Calculated properties

At the LAK level, Cu3Au-type Ni3Sn shows a mean carrier speed at the Fermi energy of 1.508 10⁵ m/s. According to r2SCAN+rVV10, CaPb2Br6 (R-3m) has a ΔE_hull of 31 meV/atom, an atomization energy per atom of 3.36 eV atom⁻¹, a ρ_calc of 5.05 g/cm3 and a formation enthalpy with spin-orbit coupling of -1.375 eV atom⁻¹. At the r2SCAN with HSE06 band edges level, interstitial Si in LiSi2N3 (Cmc21) (at the chemical potential limit most favorable to the defect) shows an E_form at the VBM (q = +3) of -1.12 eV, an E_form at the VBM (q = +2) of 1.23 eV, an E_form at the VBM (q = +1) of 4.29 eV, an E_form at the VBM (q = -1) of 12.02 eV and an E_form at the VBM (q = -2) of 16.25 eV. At the r2SCAN level, Pd2Au3Sn2 (C2/m) shows an ε′(633 nm) of -13 and an absorptive part ε2 of the complex permittivity for 633 nm light of 16. According to r2SCAN shifted to the HSE06 gap, SrZnPF (P4/nmm) has a calculated absorption onset energy minus bandgap of 1.55 eV, a direct-transition absorption onset at α = 10 × 10⁴ cm⁻¹ of 3.56 eV, an absorption coefficient at 589 nm from direct transitions of 0.017 per μm and a theoretical maximum power conversion efficiency of a 0.5 μm thick solar cell from direct absorption of 2.5 %. According to r2SCAN+rVV10, CdGaCl4 (P-1) has an effective electron mass at 28° to the a direction of 0.68 m0, an electron effective mass at 11° from the normal to the ac plane of 0.73 m0 and a me* at 18° from c of 0.90 m0. At the r2SCAN level, InGa7O12 (P-1) (at 600 K) shows a size of cubic forces relative to harmonic forces in per cent for classical thermal motion of 21 and a Γ_4ph as a percentage of Γ_total for heat-carrying phonons of 7. At the HSE06 level, Mg2CoRuP2 (Ibam) shows a magnitude of the largest Co magnetic moment within atomic spheres of 0.95 μ_B and a magnitude of the largest Ru magnetic moment within atomic spheres of 0.12 μ_B. At the r2SCAN+rVV10 level, InVTe2O8 (P21/c) shows a 5s-projected electron count per In site in the occupied bands of 0.5, a centre of gravity of the occupied In 5s states with respect to the top of the valence band of -5.26 eV, a 5p-projected electron count per In site in the occupied bands of 0.7, a centre of gravity of the occupied In 5p states with respect to the top of the valence band of -3.65 eV, a 3d-projected electron count per V site in the occupied bands of 2.9 and a centre of gravity of the occupied V 3d states with respect to the top of the valence band of -3.17 eV. According to r2SCAN + SOC, holes in ZnSnP14 (Pnma) (remark: The undoped crystal's own electrons and holes change the coefficient by 10 μV/K or more up to 10¹⁸ per cm³ at 900 K, and the second set's often at heavier doping and lower temperature too. Those values hang on the gap, and on giving electrons and holes the same relaxation time. r2SCAN usually makes a gap too narrow. In the DFT code and without spin-orbit coupling, HSE06 gives these bands a gap of 1.88 eV) has a Seebeck coefficient at 600 K and a carrier concentration of 1e+18 cm⁻³ of 696 μV K⁻¹, a Seebeck coefficient at 600 K and a carrier concentration of 1e+19 cm⁻³ of 498 μV K⁻¹, a Seebeck coefficient at 600 K and a carrier concentration of 1e+20 cm⁻³ of 302 μV K⁻¹ and a Seebeck coefficient at 600 K and a carrier concentration of 1e+21 cm⁻³ of 118 μV K⁻¹. According to DSH, NaAlSiO4 (I-4) has a calculated band gap of 9.5 eV. According to PBEsol+DMFT, a Ge dopant on an Ir site in A15 Nb3Ir (1 out of 8) has a largest lasting magnetic moment of any d shell in the paramagnetic regime of 0.081 μ_B and a largest equal-time local magnetic moment of any d shell of 1.729 μ_B.